* Rb2VF5 (P4/mmm): r2SCAN+U field gradient Vzz (Rb) 3.53 ×10²¹ V/m², field gradient's asymmetry (Rb) 0.11, quadrupole coupling size (Rb) 11.4 MHz, highest NQR line (Rb) 5.71 MHz, field gradient Vzz (V) -6.50 ×10²¹ V/m², field gradient's asymmetry (V) 0.00